DFT results

* monoclinic Ca3NBr3 (No. 11): r2SCAN+rVV10 minimum Ca–N interatomic distance 2.44 Å, minimum Ca–Br interatomic distance 2.83 Å
* tetragonal PuAm4O10 (No. 139): DFT-r2SCAN minimum Pu–O interatomic distance 2.31 Å, minimum Am–O interatomic distance 2.33 Å
* triclinic KCrO3F (No. 1): DFT-r2SCAN minimum Cr–O interatomic distance 1.60 Å, minimum Cr–F interatomic distance 1.77 Å, minimum K–F interatomic distance 2.75 Å, minimum K–O interatomic distance 2.77 Å
* rhombohedral NpH2Br (No. 166): r2SCAN+rVV10 minimum Np–H interatomic distance 2.24 Å, minimum H–Br interatomic distance 2.98 Å
* orthorhombic CeTiAsO2 (No. 63): DFT-r2SCAN minimum Ti–O interatomic distance 1.91 Å, minimum Ce–O interatomic distance 2.45 Å, minimum Ti–As interatomic distance 2.63 Å
* monoclinic Hf2TiNiPd3As4 (No. 6): DFT-r2SCAN minimum Ni–As interatomic distance 2.38 Å, minimum Pd–As interatomic distance 2.45 Å, minimum Ti–As interatomic distance 2.52 Å, minimum Hf–As interatomic distance 2.69 Å
* TiPd3Be2 (P4/mmm): DFT-r2SCAN minimum Pd–Be interatomic distance 2.42 Å, shortest Ti–Ti distance 2.79 Å
* orthorhombic Sc2Mg3Al2 (No. 65): DFT-r2SCAN shortest Al–Al distance 2.61 Å, minimum Mg–Al interatomic distance 2.85 Å, minimum Sc–Al interatomic distance 2.92 Å, shortest Mg–Mg distance 3.17 Å
* SrRhBi (Pnma): r2SCAN+rVV10 minimum Rh–Bi interatomic distance 2.77 Å, minimum Sr–Rh interatomic distance 3.20 Å
* triclinic C9H4ClErN2O8 (No. 2): r2SCAN+rVV10 minimum N–H interatomic distance 1.01 Å, minimum C–H interatomic distance 1.08 Å, minimum C–O interatomic distance 1.26 Å, minimum C–N interatomic distance 1.31 Å, shortest C–C distance 1.38 Å, minimum O–Cl interatomic distance 1.41 Å
* HfPd3 (Pm-3m): DFT-r2SCAN minimum Hf–Pd interatomic distance 2.82 Å
* PbMgSn2Br8 (P2/m): r2SCAN+rVV10 minimum Mg–Br interatomic distance 2.68 Å, minimum Sn–Br interatomic distance 2.95 Å, minimum Pb–Br interatomic distance 3.00 Å